Simulation summary

| Formula | Space group | Method | Result |
|---|---|---|---|
| monoclinic La2Sr2O2Te3 | C2/m | r2SCAN | unit cell volume (Z = 2) 537.5 Å³; volume per atom 29.86 Å³ |
| triclinic WNa4O5 | P-1 | r2SCAN | unit cell volume 235.6 Å³; number of formula units Z 2 |
| cubic Ni2CoPd | F-43m | AM05 | unit cell volume 186.6 Å³; number of atoms in the cell 16; volume per atom 11.66 Å³ |
| orthorhombic AuPdNi2 | Pmm2 | EAM (force field) | unit cell volume 55.00 Å³; number of formula units Z 1; volume per atom 13.75 Å³ |
| monoclinic C6H10F6N2Si | P2/c | HSE06+D3 | unit cell volume (50 atoms) 471.0 Å³ |
| rhombohedral hafnium diselenide (HfSe2) | R-3m | PET-OMAD-S+D3(BJ) (machine-learned potential) | unit cell volume (hexagonal axes) 207.9 Å³; number of atoms in the cell 9 |
| trigonal chromium disulfide (CrS2) | P-3m1 | rev-vdW-DF2 | unit cell volume (3 atoms) 50.24 Å³ |
| hexagonal Cd2Mn9Ho | P6_3/mmc | PBE | unit cell volume 354.5 Å³; number of atoms in the cell 24 |
| orthorhombic MoYO3 | Pnma | r2SCAN+U+rVV10 | unit cell volume (Z = 4) 245.2 Å³; volume per atom 12.26 Å³ |
| VZn2Ga | C2/m | r2SCAN+SOC | unit cell volume 109.5 Å³; number of atoms in the cell 8 |
| Mn7Ir6 | I4/mmm | r2SCAN | unit cell volume (Z = 2) 355.4 Å³; volume per atom 13.67 Å³ |
| cubic YAgCs2I6 | Fm-3m | r2SCAN+rVV10 | unit cell volume (Z = 4) 1713 Å³; volume per atom 42.83 Å³ |
| trigonal Sn5Si3 | P3m1 | PBEsol | unit cell volume 228.3 Å³; number of atoms in the cell 8 |
| cubic Rh2CuTe4 | Fd-3m | r2SCAN+rVV10 | unit cell volume 1321 Å³; number of atoms in the cell 56 |
| tetragonal IrMoNb2 | P4/mmm | LDA | unit cell volume 63.51 Å³; number of atoms in the cell 4 |
| cubic FeTi7C6N2 | Fm-3m | r2SCAN | unit cell volume (64 atoms) 620.8 Å³ |